cubic CoV in Pm-3m, uniaxial [111] strain of +3% by r2SCAN -> density of states within about 0.2 eV of the Fermi level 0.517 states/eV per atom, mean Fermi velocity 3.048 10⁵ m/s, spin polarisation near the Fermi level 69.28 %, largest spin moment on one atom 1.566 μB, orbital moment of the most magnetic element 0.042 μB, energy relative to the unstrained cell 9.454 meV/atom
orthorhombic Hf2N4TaZr in Pmm2 by BLYP -> density of states within about 0.2 eV of the Fermi level 0.364 states/eV per atom
monoclinic Ag2Au6Mn in C2/m by r2SCAN -> density of states within about 0.2 eV of the Fermi level 0.269 states/eV per atom, spin polarisation near the Fermi level -2.39 %, largest spin moment on one atom 4.419 μB
tetragonal AlMoNi2 in P4/mmm, sheared by +1.5% between the [110] and [001] axes by WC -> density of states within about 0.2 eV of the Fermi level 0.778 states/eV per atom, mean Fermi velocity 3.803 10⁵ m/s
cubic CaMgYZn in F-43m, (110) surface plane, 10.4 Å thick film by MS1 -> density of states within about 0.2 eV of the Fermi level 0.793 states/eV per atom
CoAu2In2 in P-3m1 by LDA (VWN) -> density of states within about 0.2 eV of the Fermi level 1.262 states/eV per atom, spin polarisation near the Fermi level -75.62 %, largest spin moment on one atom 1.650 μB
tetragonal Ga4PtZn3 in P4/mmm by HSE06 -> density of states within about 0.2 eV of the Fermi level 0.320 states/eV per atom
monoclinic Co2Fe in C2/c by PBEsol -> density of states within about 0.2 eV of the Fermi level 1.118 states/eV per atom, spin polarisation near the Fermi level -46.71 %, largest spin moment on one atom 2.515 μB
A15 PdV3 in Pm-3n, uniaxial [111] strain of +1% by r2SCAN+D3(BJ)+SOC -> density of states within about 0.2 eV of the Fermi level 1.486 states/eV per atom, energy relative to the unstrained cell 0.786 meV/atom, uniaxial stress, positive in tension 1.896 GPa
rhombohedral Ga2PtSr in R-3m by HSE06 -> density of states within about 0.2 eV of the Fermi level 0.679 states/eV per atom, mean Fermi velocity 4.732 10⁵ m/s
tetragonal AlNb2Ta in P4/mmm by HSE06 -> density of states within about 0.2 eV of the Fermi level 0.443 states/eV per atom, shear modulus (Hill average) 69.93 GPa, Young's modulus (Hill average) 185.4 GPa, elastic constant C11 255.9 GPa, elastic constant C12 166.1 GPa, elastic constant C13 119.9 GPa
AsCSb2Zr4, (11-20) thin film, t ≈ 7 Å, outermost Sb atoms replaced with Bi by HSE06 -> density of states within about 0.2 eV of the Fermi level 0.507 states/eV per atom
tetragonal copper peroxide in I41/amd by LDA (VWN) -> density of states within about 0.2 eV of the Fermi level 0.974 states/eV per atom
monoclinic Au2BaSn2 in P21/m by PBEsol (remark: doubtful) -> density of states within about 0.2 eV of the Fermi level 0.487 states/eV per atom
orthorhombic AlPt4Ti in Cmmm, (001) in-plane biaxial strain of +3% by PBEsol -> density of states within about 0.2 eV of the Fermi level 0.426 states/eV per atom, energy relative to the unstrained cell 14.43 meV/atom, mean in-plane stress, positive in tension 4.965 GPa
orthorhombic ordered Sn0.5Ge0.5Pb3 in Pmm2 by LDA -> density of states within about 0.2 eV of the Fermi level 0.279 states/eV per atom